DFT results

Meep, on r²SCAN run on Hf3O in R-3c finished: extinction ratio of the wire-grid polariser at a wavelength of 248 nm = 23.8 dB, wire-grid polarizer transmittance at 248 nm = 44 %
r²SCAN+rVV10 shifted to the HSE06 gap run on rhombohedral K3La3TiS8 in R-3m finished: long-wavelength index of refraction = 2.26, ε_inf = 5.12, 589 nm refractive index = 2.50, optical anisotropy Δn in the long-wavelength limit = 0.213, birefringence at a wavelength of 589 nm = 0.330, direct absorption onset at α = 1 μm⁻¹ = 2.55 eV
optB86b-vdW run on rhombohedral KZr2Te4 in R-3m finished: magnetization M = 0.0 μ_B/atom
DFT-r2SCAN run on (210) cubic InAl3As4 surface in P-43m, outermost layer a half-occupied layer of InAl, subsurface As finished: γ_surf = 1.1 J/m^2
DFT-r2SCAN run on tetragonal Ca9In4 in I4/m finished: number of electrons outside the atoms per formula unit = 0.30
DFT-HSE06 run on orthorhombic BaSrPt2O6 in Pmmn finished: calculated Eg (direct) = 2.64 eV
r²SCAN+rVV10 run on (H3O)CdCl3 in Pnma finished: mh* along a = 1.6 m₀, b-axis hole mass mh,b = 2.0 m₀
r²SCAN with HSE06 band edges run on orthorhombic Li4GeO4 in Cmcm, C dopant on an O site (C_O), site 8g at 0.2 0.54 0.25 (remark: further charges may be stable) finished: transition level ε(+2/0) measured from the VBM = 2.44 eV, transition level ε(+2/0) measured down from the CBM = 3.75 eV, transition level ε(0/-1) measured from the VBM = 4.14 eV, transition level ε(0/-1) measured down from the CBM = 2.05 eV
DFT-HSE06 run on 2H-WS2 in P63/mmc, Mo–vacancy defect pair (Mo_W–V_W) (remark: Mo_W–v_W(-3) may not be converged) finished: total magnetization for charge state q = -3 = 1 Bohr magnetons
DFT-r2SCAN run on orthorhombic Sc2AlSi in Amm2 finished: free-carrier plasma energy without interband screening = 3.37 eV, smallest principal Drude plasma energy ħω_p = 1.90 eV, lowest plasmon energy = 15.06 eV, percentage of solar radiation absorbed by an opaque slab = 50 %, visible light transmission (VLT) through a 10 nm film = 30 %, hyperbolic bandwidth = 0.00 eV
DFT-HSE06 run on (11-20) rhombohedral NaHS surface in R3m, 19.9 Å film finished: calculated smallest direct gap = 4.234 eV
DFT-r2SCAN run on orthorhombic MgTa5Ir6 in Immm finished: stiffness matrix element C44 = 163 GPa, stiffness matrix element C55 = 169 GPa, stiffness matrix element C66 = 132 GPa
r²SCAN+rVV10 run on NaCl-type TbAs(100) on tetragonal LaOBr(001) (remark: this method failed a lab check: work of separation) finished: interface separation energy = 0.66 J/m^2
r²SCAN shifted to the HSE06 gap + SOC run on rhombohedral AgBi(SO4)2 in R-3 finished: long-wavelength index of refraction = 1.87, ε_inf = 3.49, 589 nm refractive index = 1.91, optical anisotropy Δn in the long-wavelength limit = 0.021, birefringence at a wavelength of 589 nm = 0.024, Abbe value = 32
DFT-PBEsol run on tetragonal AcFe2Ge2 in I4/mmm finished: magnetization M = 0.0 μ_B/atom
r²SCAN+rVV10 run on trigonal RbKSn2Bi2 in P3m1 finished: energy above the ground-state hull = 0.0 meV per atom, cohesive energy (E_coh) = 2.65 eV atom⁻¹, ρ_calc = 5.55 g/cm³, formation energy with SOC = -0.338 eV atom⁻¹
DFT-r2SCAN run on tetragonal Sr2CoOsO6 in I4/m finished: enthalpy of formation = -2.1 eV atom⁻¹
r²SCAN + SOC run on Ca2CeH8 in Immm finished: electronic band gap at the r2SCAN+SOC level = 1.11 eV
DFT-r2SCAN run on tetragonal CuAlTe2 in I-42d, temperature: 300 finished: c-axis lattice thermal conductivity at room temperature from the Boltzmann transport equation with r2SCAN = 9.68 W/m·K [experimental value: thermal conductivity 0.032 W/(cm K), or 3.2 W/(m K) (chalcopyrite)]
HSE06 + SOC run on monoclinic K3Rh(C2O4)2Cl2·4H2O in C2/m, electrons (remark: The electrons are so heavy that they may hop rather than move in bands, which the calculation assumes) finished: 300 K Seebeck coefficient when doped to 1e+18 carriers per cubic centimeter = -731 μV K⁻¹, 300 K Seebeck coefficient when doped to 1e+19 carriers per cubic centimeter = -532 μV K⁻¹, 300 K Seebeck coefficient when doped to 1e+20 carriers per cubic centimeter = -333 μV K⁻¹, 300 K Seebeck coefficient when doped to 1e+21 carriers per cubic centimeter = -121 μV K⁻¹
PET-OMat-S (machine-learned potential) run on YSc3In2N6 in P3m1 finished: K0 = 176 GPa
OFR2 run on Ta3V2C5, (100) film, about 9 Å thick ({211} on the underlying cubic axes), with W for the outermost Ta finished: E_vac − EF = 4.5 eV
DFT-r2SCAN run on tetragonal Ta2FeNi9 in P4/mmm finished: abs(m_spin) on Fe (SOC) = 3.27 Bohr magnetons, total spin mag. moment incl. SO coupling = 4.60 μB per formula unit
DFT-r2SCAN run on K2AlF6 in P-3m1 finished: volume = 14 Å³ per atom